DFT results

SnAg₂BaGe (I4mm, no. 107) / r2SCAN / interband ε2 (3 eV): 9.8 / interband ε2 (5 eV): 6.8
Al₃Hf₅N (P6₃/mcm, no. 193) / PBEsol / formation energy: -0.70 eV/atom